With PBE, we obtain for ordered NbAs₀.₅P₀.₅ (#44) a cell volume V of 134.5 Å³, a number of atoms in the cell of 8 and a volume per atom of 16.81 Å³. Calculations on TlSe-type In₀.₅Ga₀.₅Te with LDA yield a cell volume V of 450.3 Å³ and a number of atoms in the cell of 16. Calculations on C₂CaMn₂ (#70) with PBEsol yield a cell volume V (Z = 8) of 450.4 Å³. With r²SCAN, we obtain for AlCuFe₄S₈ (#81) a cell volume V (14 atoms) of 282.7 Å³. Calculations on As₂BaLaPd₂ (#164) with r²SCAN yield a cell volume V of 146.0 Å³ and a number of formula units Z of 1. With r2SCAN+rVV10, we obtain for Br₂Ca₃Si (#139) a cell volume V (Z = 2) of 334.9 Å³. With r²SCAN, we obtain for AlIrO₄ (#65) a cell volume V of 117.9 Å³ and a number of atoms in the cell of 12. Calculations on molybdenum monoarsenide (MoAs) (#187) with r²SCAN yield a cell volume V of 32.28 Å³ and a number of formula units Z of 1.